Calculated properties

With r²SCAN with HSE06 band edges, we obtain for the point defect Y_Ce in CeHf3O8 in P-1, No. 2 (in the growth that favours it most) a formation energy with the Fermi level at midgap of 0.05 eV.

With DFT (r2SCAN), we obtain for YAlGeO5 in C2/c, No. 15 a conduction-band density-of-states effective mass of 0.45 m0, an effective conduction band density of states (300 K) of 7.6e+18 per cm³, a CB1–CB2 separation of 1.16 eV, a hole effective mass mh* of 3.1 m0, a mh* (DOS) of 5.4 m0 and an effective density of states in the valence band at 300 K of 3.1e+20 per cm³.

With DFT (r2SCAN), we obtain for Ag3Sc3TiS8 in R-3m, No. 166 a Vzz at the Ag nucleus of -2.94 ×10²¹ V/m², an asymmetry parameter of the electric field gradient at Ag of 0.29, a Vzz at the Sc nucleus of 0.42 ×10²¹ V/m², an asymmetry parameter of the electric field gradient at Sc of 0.55, an absolute value of the nuclear quadrupole coupling constant of scandium of 2.24 MHz and a highest-frequency Sc NQR line of 0.464 MHz.

Calculations on a PtCoO2(01-12) (R-3m)/ZrO2(11-1) (P2_1/c) stack with r²SCAN+rVV10 yield a shortest distance across the interface of 1.86 Å and a dipole-induced potential shift at the interface of 0.251 eV.

Calculations on a Ni2Si(001) (Pnma)/AgCoO2(0001) (P6_3/mmc) stack with r²SCAN+rVV10 yield a shortest distance across the interface of 2.49 Å and a dipole-induced potential shift at the interface of 0.176 eV.

Calculations on Rb2NbI6 in Fm-3m, No. 225 with AM05 (remark: without LO-TO splitting) yield a top zone-centre optical mode of 184 cm⁻¹.

Calculations on SrHfO3/KNbO3 on CaHfO3(001) with a dielectric-dependent hybrid with spin–orbit coupling (remark: this method failed a lab check: barrier for electrons) yield a band offset CBM(KNbO3) − CBM(SrHfO3) of -3.059 eV.

Calculations on Am2Zr2O7 in Fd-3m, No. 227 with DFT (r2SCAN) yield an E above hull of 0.0 meV/atom, a crystal binding energy relative to isolated atoms of 6.80 eV per atom, a volumetric mass density of 8.56 g/cm^3 and a formation energy with SOC of -3.563 eV per atom.

Calculations on YIr on GaAs(110) with r²SCAN with HSE06 band edges (remark: this method failed its lab check) yield an electron Schottky barrier of 0.48 eV and a hole Schottky barrier of 0.74 eV.

Calculations on Be_Ga–F_O in monoclinic Ga2O3 with PBE0 yield a trap level Et − Ev (0/+1) of 0.85 eV.

With r²SCAN+U, we obtain for Fr2SrV4O12 in P4/mmm, No. 123 (remark: without LO-TO splitting) a top zone-centre optical mode of 998 cm⁻¹.

Calculations on rhombohedral BiI3 with SCAN yield a cell parameter a of 7.656 Å and a lattice parameter c of 21.430 Å. Experiment gives it a = 7.498, c = 20.68 Å (BiI3 type, rhombohedral, hexagonal axes).

With DFT (r2SCAN), we obtain for ordered GaSb0.5P0.5 in I-42d, No. 122 a shear elastic modulus of 45 GPa and a modulus of elasticity of 110 GPa.

Calculations on ScMg2Sn3 in Cmmm, No. 65 with DFT (r2SCAN) yield an elastic constant C11 of 71.9 GPa, an elastic constant C12 of 59.3 GPa, an elastic constant C13 of 44.3 GPa, an elastic constant C22 of 72.3 GPa, an elastic constant C23 of 39.6 GPa and an elastic constant C33 of 108 GPa.

With hybrid DFT (HSE06), we obtain for Sn_Hf–Sn_Hf in monoclinic HfO2 in P2_1/c, No. 14 a binding energy (energy cost of separating the pair) for Fermi level at the host's own trapped hole's level of 0.02 eV, a binding energy (energy cost of separating the pair) for EF = Ev + Eg/2 of 0.04 eV and a binding energy (energy cost of separating the pair) for neutral defects of 0.04 eV.

Calculations on n-type carriers in GeSeS in P2_1/c, No. 14 with HSE06 with spin–orbit coupling yield an absolute Seebeck coefficient S(T = 900 K) at doping level N = 1e+18 cm⁻³ of -652 uV/K, an absolute Seebeck coefficient S(T = 900 K) at doping level N = 1e+19 cm⁻³ of -455 uV/K, an absolute Seebeck coefficient S(T = 900 K) at doping level N = 1e+20 cm⁻³ of -262 uV/K and an absolute Seebeck coefficient S(T = 900 K) at doping level N = 1e+21 cm⁻³ of -102 uV/K.